When HfCd5MgO8 (Immm, No. 71) is calculated with DFT-PBEsol, the reciprocal of the direction-averaged inverse hole effective mass is 0.806 m0, the Hill-averaged shear modulus G_H is 46.33 GPa, the isotropic Young's modulus in the Voigt–Reuss–Hill (VRH) scheme is 123.8 GPa, the largest normal-mode wavenumber at the simulation cell's Brillouin-zone center is 590.9 cm⁻¹, the enthalpy of mixing ΔH_mix from the Fm-3m end members Mg6HfO8 and Cd6HfO8 is 21.64 meV/atom and the polycrystalline Poisson's ratio ν (Hill average) is 0.336.
We ran WC on CsCrTe2 (R3m) (+1% biaxial strain in the (0001) plane) (remark: doubtful) and found that its reciprocal of the direction-averaged inverse hole effective mass is 1.566 m0.